DFT-r2SCAN gives CaErO(BO3) (space group Pnma) a first-neighbor distance r(B–O) of 1.38 Å, a first-neighbor distance r(Er–O) of 2.17 Å and a first-neighbor distance r(Ca–O) of 2.23 Å.
DFT-r2SCAN gives tetragonal Y2Pd4ZnGe3 (space group #115) a first-neighbor distance r(Pd–Ge) of 2.40 Å, a first-neighbor distance r(Pd–Zn) of 2.51 Å and a first-neighbor distance r(Y–Ge) of 3.20 Å.